Computed values

| crystal | symmetry | method | frequency of the most intense IR-active phonon [cm^-1] | integrated IR intensity (strongest peak) [km/mol] | summed IR intensity ΣI_IR [km/mol] | ωLO,max [cm^-1] |
|---|---|---|---|---|---|---|
| Ca2CoHfO6 | P21/c | r²SCAN+U and PBEsol+U | 549 | 2051 | 12503 | 702 |
| BaAu2SiSe4 | I222 | r²SCAN+rVV10 and r²SCAN | 382 | 489 | 1312 | 421 |